{"compound": "AlKH2", "space_group": "Cmcm", "method": "r²SCAN", "cell volume V (Z = 4) [Å³]": 308.8}
{"compound": "NiCoRuSi6", "space_group": "P3m1", "method": "GGA-PBEsol", "cell volume V [Å³]": 120.3, "number of atoms in the cell": 9}
{"compound": "As2TeSe2", "space_group": "Cm", "method": "r²SCAN+D4", "cell volume V (Z = 2) [Å³]": 322.2}
{"compound": "CuAlS2", "space_group": "Fdd2", "method": "CHGNet 0.3.0+D3(BJ) (machine-learned potential)", "cell volume V (32 atoms) [Å³]": 574.1}
{"compound": "CrAl2MnN4", "space_group": "I-4", "method": "r²SCAN", "cell volume V [Å³]": 175.4, "number of formula units Z": 2}
{"compound": "Al3Rh4Ni", "space_group": "P4/mmm", "method": "r²SCAN", "cell volume V [Å³]": 104.3, "number of atoms in the cell": 8}
{"compound": "CdZnGe2O6", "space_group": "R3", "method": "DFT-LDA", "cell volume V (hexagonal axes, 30 atoms) [Å³]": 312.6, "volume per atom [Å³]": 10.42}
{"compound": "InYBa2Te5", "space_group": "Cmc21", "method": "BEEF-vdW", "cell volume V (36 atoms) [Å³]": 1376, "volume per atom [Å³]": 38.23}
{"compound": "Sc2AsSb", "space_group": "P63/mmc", "method": "AM05", "cell volume V [Å³]": 177.4, "number of formula units Z": 2, "volume per atom [Å³]": 22.18}
{"compound": "MoZn15O16", "space_group": "Cm", "method": "r²SCAN", "cell volume V [Å³]": 775.0, "number of atoms in the cell": 64, "volume per atom [Å³]": 12.11}
{"compound": "ReZrSeTe3", "space_group": "P3m1", "method": "rVV10", "cell volume V [Å³]": 166.1, "number of formula units Z": 1}
{"compound": "CdSrBaBr6", "space_group": "Imm2", "method": "GGA-PBEsol", "cell volume V [Å³]": 576.9, "number of atoms in the cell": 18, "volume per atom [Å³]": 32.05}
{"compound": "MnPd", "space_group": "Pm-3m", "method": "optB86b-vdW", "remark": "not the ground state", "cell volume V [Å³]": 29.52, "number of atoms in the cell": 2, "volume per atom [Å³]": 14.76}
{"compound": "CsCl-type IrGa", "space_group": "Pm-3m", "method": "r²SCAN", "cell volume V [Å³]": 27.72, "number of formula units Z": 1}
{"compound": "CrB-type CoY", "method": "r²SCAN", "cell volume V (Z = 4) [Å³]": 167.2}
{"compound": "MgF2", "space_group": "Pa-3", "method": "HSE", "cell volume V (12 atoms) [Å³]": 121.4, "volume per atom [Å³]": 10.12}